{"formula": "CdGeAs2 (110) (I-42d)/CdSiAs2 (110) (I-42d) junction, fit 3", "xc": "r2SCAN+rVV10", "ideal work of separation [J m-2]": 0.93, "closest atomic contact across the interface [Å]": 2.35, "interface dipole barrier [eV]": 0.02}
{"formula": "Fm-3m NaCl(100) on F-43m GaAs(100)", "xc": "r2SCAN+rVV10", "work of separation W_sep [J m-2]": 0.407, "minimum distance across the interface d_min [Å]": 2.99, "potential step due to the interface dipole [eV]": -0.837}
{"formula": "LaAsTe (001) (Pnma)/Ba5Sb4 (001) (Cmce) junction", "xc": "r2SCAN+rVV10", "work of separation W_sep [J m-2]": 0.98, "minimum distance across the interface d_min [Å]": 3.17, "potential step due to the interface dipole [eV]": 1.46}
{"formula": "InGa3N4 (010) (Cm) [wurtzite (11-20)]/CsF (110) (Fm-3m) junction", "xc": "r2SCAN+rVV10", "work of separation W_sep [J m-2]": 0.882, "minimum distance across the interface d_min [Å]": 1.91, "potential step due to the interface dipole [eV]": 3.37}
{"formula": "SiO2 (001) (P4_12_12)/GaN (10-10) (P6_3mc) junction", "xc": "r2SCAN+rVV10", "work of separation W_sep [J m-2]": 0.611, "minimum distance across the interface d_min [Å]": 1.76, "potential step due to the interface dipole [eV]": 0.504}
{"formula": "BaTe (100) (Fm-3m)/NaF (100) (Fm-3m) junction, fit 2", "xc": "r2SCAN+rVV10", "work of separation W_sep [J m-2]": 0.315, "minimum distance across the interface d_min [Å]": 2.93, "potential step due to the interface dipole [eV]": 1.11}
{"formula": "P63/mmc TaS2(0001) on Fm-3m Cu(111)", "xc": "r2SCAN+rVV10", "work of separation W_sep [J m-2]": 1.65, "minimum distance across the interface d_min [Å]": 2.21, "work function of TaS2 minus that of Cu [eV]": 1.20}
{"formula": "Co2FeSi (100) (Fm-3m)/Cu2HgGeS4 (001) (I-42m) junction", "xc": "r2SCAN+rVV10", "remark": "this method failed a lab check: work of separation", "work of separation W_sep [J m-2]": 1.87}
{"formula": "P63/mmc LaSeF(10-12) on Pbam Bi2Al4O9(100)", "xc": "r2SCAN+rVV10", "work of separation W_sep [J m-2]": 0.84, "minimum distance across the interface d_min [Å]": 2.19, "potential step due to the interface dipole [eV]": 0.95}
{"formula": "InVO4 (001) (Cmcm)/CsF (110) (Fm-3m) junction", "xc": "r2SCAN+rVV10", "work of separation W_sep [J m-2]": 1.21, "minimum distance across the interface d_min [Å]": 2.00, "potential step due to the interface dipole [eV]": 1.84}
{"formula": "Cu (111)/NbN (001) interface", "xc": "r2SCAN+rVV10", "work of separation W_sep [J m-2]": 2.08, "work of adhesion (capped at twice the metal surface energy) [J m-2]": 2.08, "θ_c [degrees]": 83, "equilibrium interface separation d_eq [Å]": 2.40}
{"formula": "Zn (0001) (P6_3/mmc)/NiAl (111) (Pm-3m) junction", "xc": "r2SCAN+rVV10", "work of separation W_sep [J m-2]": 2.81, "minimum distance across the interface d_min [Å]": 2.40, "work function of Zn minus that of NiAl [eV]": -0.107}
{"formula": "YAg (110) (Pm-3m)/MnIr (110) (P4/mmm) junction", "xc": "r2SCAN+rVV10", "work of separation W_sep [J m-2]": 3.39, "minimum distance across the interface d_min [Å]": 2.57, "work function of YAg minus that of MnIr [eV]": -1.48}
{"formula": "Cd (10-10) (P6_3/mmc)/CdSnP2 (100) (I-42d) junction", "xc": "r2SCAN+rVV10", "remark": "this method failed a lab check: work of separation", "work of separation W_sep [J m-2]": 0.98}
{"formula": "Co (0001)/TiN (110) interface", "xc": "r2SCAN+rVV10", "work of separation W_sep [J m-2]": 3.31, "work of adhesion (capped at twice the metal surface energy) [J m-2]": 3.31, "θ_c [degrees]": 72.5, "equilibrium interface separation d_eq [Å]": 1.93}
{"formula": "Nd (0001) (P6_3/mmc)/La2O2Se (01-11) (P-3m1) junction", "xc": "r2SCAN+rVV10", "remark": "this method failed a lab check: work of separation", "work of separation W_sep [J m-2]": 1.10}
{"formula": "AgScSe2 (10-10) (P-3m1)/WSe2 (0001) (P6_3/mmc) junction", "xc": "r2SCAN+rVV10", "work of separation W_sep [J m-2]": 0.253, "minimum distance across the interface d_min [Å]": 3.44, "potential step due to the interface dipole [eV]": 0.0446}
{"formula": "Ca4P2O (001) (I4/mmm)/SnO2 (100) (P4_2/mnm) junction", "xc": "r2SCAN+rVV10", "work of separation W_sep [J m-2]": 0.99, "minimum distance across the interface d_min [Å]": 2.28, "potential step due to the interface dipole [eV]": -2.06}
{"formula": "PbZrO3 (001) (Pbam)/Ba2OTe (001) (P4/nmm) junction", "xc": "r2SCAN+rVV10", "work of separation W_sep [J m-2]": 0.657, "minimum distance across the interface d_min [Å]": 2.72, "potential step due to the interface dipole [eV]": 0.570}
{"formula": "SrF2 (110) (Fm-3m)/Sb2Se3 (100) (Pnma) junction", "xc": "r2SCAN+rVV10", "work of separation W_sep [J m-2]": 0.271, "minimum distance across the interface d_min [Å]": 2.80, "potential step due to the interface dipole [eV]": -0.545}
{"formula": "CrB4 (001) (Pnnm)/V2AlC (0001) (P6_3/mmc) junction", "xc": "r2SCAN+rVV10", "work of separation W_sep [J m-2]": 5.70, "minimum distance across the interface d_min [Å]": 2.11, "work function of CrB4 minus that of V2AlC [eV]": 0.14}
{"formula": "CdSnP2 (110) (I-42d)/CuI (110) (F-43m) junction", "xc": "r2SCAN+rVV10", "ideal work of separation [J m-2]": 1.01, "closest atomic contact across the interface [Å]": 2.19, "interface dipole barrier [eV]": 0.13}
{"formula": "ThSe2 (101) (Pnma)/Cu2O (110) (Pn-3m) junction", "xc": "r2SCAN+rVV10", "work of separation W_sep [J m-2]": 1.01, "minimum distance across the interface d_min [Å]": 2.13, "potential step due to the interface dipole [eV]": 0.225}
{"formula": "Li (100) (Im-3m)/FeAl6 (111) (Cmcm) junction, fit 4", "xc": "r2SCAN+rVV10", "work of separation W_sep [J m-2]": 1.66, "minimum distance across the interface d_min [Å]": 2.59, "work function of Li minus that of FeAl6 [eV]": -1.31}
{"formula": "ScPt3 (100) (Pm-3m)/Ba2PdF6 (100) (Cmce) junction", "xc": "r2SCAN+rVV10", "remark": "this method failed a lab check: work of separation", "work of separation W_sep [J m-2]": 1.45}
{"formula": "MgO2H2 (0001) (P-3m1)/Cu2O (111) (Pn-3m) junction", "xc": "r2SCAN+rVV10", "work of separation W_sep [J m-2]": 0.70, "minimum distance across the interface d_min [Å]": 1.80, "potential step due to the interface dipole [eV]": -3.29}
{"formula": "Ru5Si3 (010) (Pbam)/W (110) (Im-3m) junction", "xc": "r2SCAN+rVV10", "work of separation W_sep [J m-2]": 5.11, "minimum distance across the interface d_min [Å]": 2.34, "work function of Ru5Si3 minus that of W [eV]": -0.410}
{"formula": "NiSi2 (111) (Fm-3m)/BaO2 (001) (I4/mmm) junction", "xc": "r2SCAN+rVV10", "remark": "this method failed a lab check: work of separation", "work of separation W_sep [J m-2]": 2.70}
{"formula": "CuSe2 (010) (Pnnm)/Ga2O3 (10-11) (R-3c) junction", "xc": "r2SCAN+rVV10", "remark": "this method failed a lab check: work of separation", "work of separation W_sep [J m-2]": 0.467}
{"formula": "SrIn2O4 (100) (Pnma)/Pd3P2S8 (0001) (P-3m1) junction", "xc": "r2SCAN+rVV10", "work of separation W_sep [J m-2]": 0.30, "minimum distance across the interface d_min [Å]": 1.93, "potential step due to the interface dipole [eV]": -1.82}
{"formula": "AgCl (111) (Fm-3m)/Bi2Te3 (0001) (R-3m) junction", "xc": "r2SCAN+rVV10", "work of separation W_sep [J m-2]": 0.43, "minimum distance across the interface d_min [Å]": 2.84, "potential step due to the interface dipole [eV]": 1.63}
{"formula": "GaGeTe (0001) (R-3m)/Cu2S (102) (P4_32_12) junction", "xc": "r2SCAN+rVV10", "work of separation W_sep [J m-2]": 0.43, "minimum distance across the interface d_min [Å]": 2.65, "potential step due to the interface dipole [eV]": -0.94}